Computed values

[r2SCAN meta-GGA] monoclinic La4Ga2Sn5 (space group P2/m): states at the Fermi level per eV per atom of its element (La 5d) = 0.44, states at the Fermi level per eV per atom of its element (La 4f) = 0.055, states at the Fermi level per eV per atom of its element (Ga 4s) = 0.012, states at the Fermi level per eV per atom of its element (Ga 4p) = 0.10, states at the Fermi level per eV per atom of its element (Sn 5s) = 0.028, states at the Fermi level per eV per atom of its element (Sn 5p) = 0.16
[r2SCAN meta-GGA] monoclinic Hf3Fe5P4 (space group Pm): states at the Fermi level per eV per atom of its element (Hf 5d) = 0.28, states at the Fermi level per eV per atom of its element (Fe 3d) = 0.69, states at the Fermi level per eV per atom of its element (P 3p) = 0.067
[r2SCAN meta-GGA] trigonal Mg6RhPt2 (space group P-3m1): states at the Fermi level per eV per atom of its element (Rh 4d) = 0.63, states at the Fermi level per eV per atom of its element (Pt 5d) = 0.27
[r2SCAN meta-GGA] Au2F (space group C2): states at the Fermi level per eV per atom of its element (Au 5d) = 0.24, states at the Fermi level per eV per atom of its element (F 2p) = 0.12
[r2SCAN meta-GGA] orthorhombic Sc2ZrRh3Ge3 (space group Amm2): states at the Fermi level per eV per atom of its element (Sc 3d) = 0.48, states at the Fermi level per eV per atom of its element (Zr 4d) = 0.76, states at the Fermi level per eV per atom of its element (Rh 4d) = 0.56, states at the Fermi level per eV per atom of its element (Ge 4s) = 0.029, states at the Fermi level per eV per atom of its element (Ge 4p) = 0.23
[r2SCAN meta-GGA] rhombohedral Ca3MnNi8 (space group R3m): states at the Fermi level per eV per atom of its element (Ca 3d) = 0.21, states at the Fermi level per eV per atom of its element (Mn 3d) = 0.18, states at the Fermi level per eV per atom of its element (Ni 3d) = 0.68
[r2SCAN meta-GGA] orthorhombic HfMoGe (space group Pnma): states at the Fermi level per eV per atom of its element (Hf 5d) = 0.40, states at the Fermi level per eV per atom of its element (Mo 4d) = 0.57, states at the Fermi level per eV per atom of its element (Ge 4s) = 0.006, states at the Fermi level per eV per atom of its element (Ge 4p) = 0.074
[r2SCAN+rVV10] monoclinic Sn6Sb2AsTe3 (space group C2/m): states at the Fermi level per eV per atom of its element (Te 5s) = 0.019, states at the Fermi level per eV per atom of its element (Te 5p) = 0.56
[r2SCAN meta-GGA] Ag4SbSe5 (space group I4/m): states at the Fermi level per eV per atom of its element (Ag 4d) = 0.22, states at the Fermi level per eV per atom of its element (Sb 5s) = 0.18, states at the Fermi level per eV per atom of its element (Sb 5p) = 0.15, states at the Fermi level per eV per atom of its element (Se 4p) = 0.68
[r2SCAN meta-GGA] orthorhombic LaIrGe (space group Pnma): states at the Fermi level per eV per atom of its element (La 5d) = 0.45, states at the Fermi level per eV per atom of its element (La 4f) = 0.080, states at the Fermi level per eV per atom of its element (Ir 5d) = 0.44, states at the Fermi level per eV per atom of its element (Ge 4s) = 0.034, states at the Fermi level per eV per atom of its element (Ge 4p) = 0.44
[r2SCAN meta-GGA] tetragonal La2NiZn3Ga4 (space group P-4m2): states at the Fermi level per eV per atom of its element (La 5d) = 0.72, states at the Fermi level per eV per atom of its element (La 4f) = 0.083, states at the Fermi level per eV per atom of its element (Ni 3d) = 0.74, states at the Fermi level per eV per atom of its element (Zn 3d) = 0.015, states at the Fermi level per eV per atom of its element (Ga 4s) = 0.039, states at the Fermi level per eV per atom of its element (Ga 4p) = 0.35
[r2SCAN meta-GGA] tetragonal ThNiAl4Si2 (space group P4/mmm): states at the Fermi level per eV per atom of its element (Th 6d) = 0.84, states at the Fermi level per eV per atom of its element (Th 5f) = 0.44, states at the Fermi level per eV per atom of its element (Ni 3d) = 0.25, states at the Fermi level per eV per atom of its element (Al 3p) = 0.18, states at the Fermi level per eV per atom of its element (Si 3p) = 0.29
[r2SCAN meta-GGA] orthorhombic LiCeSn2 (space group Cmcm): states at the Fermi level per eV per atom of its element (Ce 5d) = 0.43, states at the Fermi level per eV per atom of its element (Ce 4f) = 0.54, states at the Fermi level per eV per atom of its element (Sn 5s) = 0.033, states at the Fermi level per eV per atom of its element (Sn 5p) = 0.22
[r2SCAN meta-GGA] tetragonal CaLa2Cu2 (space group P4/mbm): states at the Fermi level per eV per atom of its element (Ca 3d) = 0.69, states at the Fermi level per eV per atom of its element (La 5d) = 1.48, states at the Fermi level per eV per atom of its element (La 4f) = 0.14, states at the Fermi level per eV per atom of its element (Cu 3d) = 0.071
[r2SCAN meta-GGA] NiRh2In3 (space group P-3m1): states at the Fermi level per eV per atom of its element (Ni 3d) = 0.73, states at the Fermi level per eV per atom of its element (Rh 4d) = 0.66, states at the Fermi level per eV per atom of its element (In 5s) = 0.025, states at the Fermi level per eV per atom of its element (In 5p) = 0.23
[r2SCAN meta-GGA] CoMnS4 (space group P21/c): states at the Fermi level per eV per atom of its element (Co 3d) = 0.32, states at the Fermi level per eV per atom of its element (Mn 3d) = 0.35, states at the Fermi level per eV per atom of its element (S 3p) = 0.094
[r2SCAN meta-GGA] cubic Zr4IrAu (space group F-43m): states at the Fermi level per eV per atom of its element (Zr 4d) = 0.85, states at the Fermi level per eV per atom of its element (Ir 5d) = 0.17, states at the Fermi level per eV per atom of its element (Au 5d) = 0.10
[r2SCAN meta-GGA] orthorhombic SrIn (space group Pmma): states at the Fermi level per eV per atom of its element (Sr 4d) = 0.35, states at the Fermi level per eV per atom of its element (In 5s) = 0.047, states at the Fermi level per eV per atom of its element (In 5p) = 0.45
[r2SCAN+rVV10] La6P5S (space group C2/m): states at the Fermi level per eV per atom of its element (La 5d) = 0.30, states at the Fermi level per eV per atom of its element (La 4f) = 0.035, states at the Fermi level per eV per atom of its element (P 3p) = 0.055, states at the Fermi level per eV per atom of its element (S 3p) = 0.030
[r2SCAN meta-GGA] tetragonal SrAg3Ge (space group P4/nmm): states at the Fermi level per eV per atom of its element (Sr 4d) = 0.60, states at the Fermi level per eV per atom of its element (Ag 4d) = 0.039, states at the Fermi level per eV per atom of its element (Ge 4s) = 0.081, states at the Fermi level per eV per atom of its element (Ge 4p) = 0.26
[r2SCAN meta-GGA] orthorhombic NbCo2P (space group Pnma): states at the Fermi level per eV per atom of its element (Nb 4d) = 0.56, states at the Fermi level per eV per atom of its element (Co 3d) = 0.68, states at the Fermi level per eV per atom of its element (P 3p) = 0.12
[r2SCAN meta-GGA] hexagonal VCu2 (space group P6/mmm): states at the Fermi level per eV per atom of its element (V 3d) = 0.62, states at the Fermi level per eV per atom of its element (Cu 3d) = 0.065
[r2SCAN+rVV10] orthorhombic Sr6PS4 (space group Cmcm): states at the Fermi level per eV per atom of its element (Sr 4d) = 0.037, states at the Fermi level per eV per atom of its element (P 3p) = 0.017, states at the Fermi level per eV per atom of its element (S 3p) = 0.002
[r2SCAN meta-GGA] orthorhombic CoPt3 (space group Pmm2): states at the Fermi level per eV per atom of its element (Co 3d) = 1.30, states at the Fermi level per eV per atom of its element (Pt 5d) = 0.86
[r2SCAN meta-GGA] Pt5Ge (space group C2/m): states at the Fermi level per eV per atom of its element (Pt 5d) = 0.70, states at the Fermi level per eV per atom of its element (Ge 4s) = 0.13, states at the Fermi level per eV per atom of its element (Ge 4p) = 0.15
[r2SCAN meta-GGA] Au2InAl (space group P21/m): states at the Fermi level per eV per atom of its element (Au 5d) = 0.060, states at the Fermi level per eV per atom of its element (In 5s) = 0.099, states at the Fermi level per eV per atom of its element (In 5p) = 0.27, states at the Fermi level per eV per atom of its element (Al 3p) = 0.27
[r2SCAN meta-GGA] tetragonal BaPd4Zn8 (space group I4/mmm): states at the Fermi level per eV per atom of its element (Ba 5d) = 0.88, states at the Fermi level per eV per atom of its element (Pd 4d) = 0.18, states at the Fermi level per eV per atom of its element (Zn 3d) = 0.008
[r2SCAN meta-GGA] monoclinic Nb5Ru6Ga (space group C2/m): states at the Fermi level per eV per atom of its element (Nb 4d) = 0.84, states at the Fermi level per eV per atom of its element (Ru 4d) = 0.57, states at the Fermi level per eV per atom of its element (Ga 4s) = 0.035, states at the Fermi level per eV per atom of its element (Ga 4p) = 0.22
[r2SCAN meta-GGA] V2PdN (space group Pmmn): states at the Fermi level per eV per atom of its element (V 3d) = 1.21, states at the Fermi level per eV per atom of its element (Pd 4d) = 0.44, states at the Fermi level per eV per atom of its element (N 2p) = 0.072
[r2SCAN meta-GGA] hexagonal Sc6Co5Al7 (space group P63/mcm): states at the Fermi level per eV per atom of its element (Sc 3d) = 0.64, states at the Fermi level per eV per atom of its element (Co 3d) = 0.81, states at the Fermi level per eV per atom of its element (Al 3p) = 0.35
[r2SCAN meta-GGA] Ca2Rh2ZnAl (space group Ibam): states at the Fermi level per eV per atom of its element (Ca 3d) = 0.30, states at the Fermi level per eV per atom of its element (Rh 4d) = 0.33, states at the Fermi level per eV per atom of its element (Zn 3d) = 0.010, states at the Fermi level per eV per atom of its element (Al 3p) = 0.36
[r2SCAN+rVV10] CuMnIn2Se4 (space group I-42m): states at the Fermi level per eV per atom of its element (Cu 3d) = 0.062, states at the Fermi level per eV per atom of its element (Mn 3d) = 0.71, states at the Fermi level per eV per atom of its element (In 5s) = 0.53, states at the Fermi level per eV per atom of its element (In 5p) = 0.13, states at the Fermi level per eV per atom of its element (Se 4p) = 0.24